Simulation summary

r2SCAN gives Pd3Au2Bi [P-3m1] a plasma frequency of 5.24 eV, a rms Fermi velocity of 6.76 ×10⁵ m/s, a resistivity times mean free path of 12.9 ×10⁻¹⁶ Ω m², a lowest plasma frequency of 4.60 eV, a highest plasma frequency of 5.53 eV and a resistivity times mean free path along best axis of 11.9 ×10⁻¹⁶ Ω m².

r2SCAN+rVV10 gives CuTe5 [Cmcm] a magnetic moment of 0.0 μB/atom.

r2SCAN predicts that the (10-12) surface of MgIrAsO6 [P-31c] (ending in 2 O over O) has an outer atoms move out from slab middle (O) of -0.03 Å.

r2SCAN predicts that Si substituting for As in Al6N5As [R3] (1 in 4) has a net spin moment of the cell of 1 μB and a largest spin moment on one atom of 0.238 μB.

r2SCAN predicts that quartz (silica) [P3221] has a percent change of axes for 1 percent of volume (a) of 0.36 and a percent change of axes for 1 percent of volume (c) of 0.27.

r2SCAN+rVV10 predicts that C21H15NO8 [P1] has an electron mass (at 23° from [1−11]) of 5.1 m_e, an electron mass (at 21° from b) of 14 m_e and an electron mass (at 19° from the normal to the ab plane) of 26 m_e.

PBEsol predicts that MgCd2SSe2 [Immm] (remark: doubtful: the gap is so narrow that the bands may be crossed or inverted) has a theoretical smallest direct gap of 0.338 eV.

r2SCAN gives SrAl4Sb2O12 [I4/m] (at 300 K) a median free path (heat carriers) of 23 nm, a median speed (heat carriers) of 3.1 km/s and a median lifetime (heat carriers) of 8.1 ps.